{"formula": "Sr2MgGa3", "sg": "Cm", "xc": "HSE06", "total magnetic moment [μB/formula unit]": 0.00}
{"formula": "Zr2Hf6C", "sg": "R3m", "xc": "r2SCAN", "total magnetic moment [μB/formula unit]": 0.00}
{"formula": "V3SiB4", "sg": "P-6m2", "xc": "r2SCAN", "total magnetic moment [μB/formula unit]": 0.00}
{"formula": "Al4HfSc3", "sg": "Pmma", "xc": "r2SCAN", "total magnetic moment [μB/formula unit]": 0.00}
{"formula": "Ca2Ag3Zn", "sg": "Cm", "xc": "revTPSS", "total magnetic moment [μB/formula unit]": 0.00}
{"formula": "Rh5AgNi", "sg": "R3m", "xc": "r2SCAN", "remark": "another spin order may be lower", "total magnetic moment [μB/formula unit]": 1.20}
{"formula": "P3-VNaS2", "xc": "PBE", "remark": "other calculations of this phase find no net moment", "total magnetic moment [μB/formula unit]": 2.0}
{"formula": "Ga4Ba3O9", "sg": "P-1", "xc": "r2SCAN0", "total magnetic moment [μB/formula unit]": 0.00}